Computed values

| formula | system | functional | share of the lattice thermal conductivity that is tunnelling between modes at 300 K by the Boltzmann equation in r2SCAN, with one element's mass changed [%] | share of the heat-carrying phonons' scattering that is by four-phonon collisions at 300 K by the Boltzmann equation in r2SCAN, with one element's mass changed [%] | free path beyond which half of the heat is carried at 300 K by the Boltzmann equation in r2SCAN, with one element's mass changed [nm] | lattice thermal conductivity along a at 300 K by the Boltzmann equation in r2SCAN, with one element's mass changed [W/(m K)] | lattice thermal conductivity along b at 300 K by the Boltzmann equation in r2SCAN, with one element's mass changed [W/(m K)] | lattice thermal conductivity along c at 300 K by the Boltzmann equation in r2SCAN, with one element's mass changed [W/(m K)] |
|---|---|---|---|---|---|---|---|---|
| zircon-type LuVO₄ | temperature: 300, mass of: O, mass: 8.0 | Boltzmann equation in r2SCAN, with O's mass set to 8 | 3.65 | 5.7 | 46.7 | 8.43 | 8.43 | 10.83 |
| trirutile ZnSb₂O₆ | temperature: 300, mass of: Zn, mass: 121.8 | Boltzmann equation in r2SCAN, with Zn's mass set to 121.8 | 1.93 | 6.9 | 69.9 | 14.42 | 14.42 | 15.34 |